Computed values

| Crystal | Symmetry | System | Functional | Result |
|---|---|---|---|---|
| hexagonal WC | - | +0.8% uniaxial strain along [0001] | SevenNet-0 (machine-learned potential) | energy relative to the unstrained cell 1.311 meV/atom; uniaxial stress, positive in tension 5.005 GPa |
| Ge2SeTe | P21/m | +1.12% shear strain between [100] and [010] | r2SCAN+rVV10 | energy relative to the unstrained cell 0.526 meV/atom; shear stress 0.584 GPa |
| In5P4Sb | I-4m2 | -2% biaxial strain in the (001) plane | BEEF-vdW | energy relative to the unstrained cell 5.531 meV/atom; mean in-plane stress, positive in tension -1.568 GPa |
| ScNiGa | P-62m | +3% uniaxial strain along [1-100], other dimensions held | PET-OMat-S (machine-learned potential) | energy relative to the unstrained cell 7.349 meV/atom; uniaxial stress, positive in tension 4.916 GPa |
| güggenite (MgCu2O3) | - | +4.5% shear strain between [001] and [010] | PET-MAD-S 1.6 (machine-learned potential) | energy relative to the unstrained cell 2.446 meV/atom; shear stress 1.749 GPa |
| TaN | I41md | +2.4% biaxial strain in the (001) plane | PBEsol | energy relative to the unstrained cell 30.64 meV/atom; mean in-plane stress, positive in tension 18.90 GPa |
| Cs3NaTe4 | Immm | +0.8% uniaxial strain along [001] | PET-OMAD-S (machine-learned potential) | energy relative to the unstrained cell 0.224 meV/atom; uniaxial stress, positive in tension 0.192 GPa |
| Zr4CrN5 | R-3m | +1.2% uniaxial strain along [0001] | PET-OMat-S (machine-learned potential) | energy relative to the unstrained cell 1.277 meV/atom; uniaxial stress, positive in tension 3.104 GPa |